Calculated properties

MACE-MPA-0+D3(BJ) (machine-learned potential) run on behierite (BTaO4) finished: unit-cell volume = 213.8 Å³, number of atoms in the cell = 24, volume per atom = 8.907 Å³
EAM (force field) run on Pt3Co3Fe [Cm] finished: unit cell volume (Z = 2) = 175.6 Å³
r2SCAN run on TiAg2Na2Se4 [C222] finished: volume of the conventional unit cell = 475.6 Å³, number of formula units Z = 2
Tersoff (force field) run on Si3C [Cmcm] (remark: doubtful: it relaxed to a cell whose proportions differ from the given one's by over 8%) finished: unit cell volume = 229.1 Å³, number of atoms in the cell = 16
rev-vdW-DF2 run on In2Mg2S3Te2 [P-3m1] finished: unit cell volume = 236.3 Å³, number of atoms in the cell = 9
PBEsol run on AgSrSCl [P4/nmm] finished: volume of the unit cell (Z = 2) = 175.7 Å³
r2SCAN run on Hf3C2O [Immm] finished: cell volume V (Z = 2) = 147.2 Å³
r2SCAN run on Ti3Pt4Sb4 [Amm2] finished: unit cell volume (Z = 2) = 469.5 Å³
PBEsol run on TaW2 [Fmmm] finished: unit cell volume = 194.9 Å³, number of formula units Z = 4
PBE run on Li3AlAs2Mo2O14 [P-1] finished: cell volume V = 255.2 Å³, number of atoms in the cell = 22
r2SCAN run on In2Ba3Ge4 [P31m] finished: cell volume = 274.2 Å³, number of formula units Z = 1, volume per atom = 30.47 Å³
PBE+D3(BJ) run on SnSSe [P-3m1] finished: unit-cell volume = 144.0 Å³, number of formula units Z = 2
PET-OMat-S (machine-learned potential) run on PdAu2InSn [P3m1] finished: cell volume V (5 atoms) = 108.2 Å³
r2SCAN+D3(BJ) run on GeBiTe3 [P-31m] finished: volume of the unit cell (Z = 2) = 340.8 Å³
r2SCAN run on stannite CdCu2GeSe4 finished: volume of the unit cell = 370.0 Å³, number of atoms in the cell = 16
rev-vdW-DF2 run on LaPdPb [P63mc] finished: volume of the unit cell = 156.1 Å³, number of atoms in the cell = 6, volume per atom = 26.02 Å³